Calculated properties

[HSE06] Mn3 Se2 Sn3 Te4 (space group P3m1, #156): net magnetic moment = 1.21 μB per atom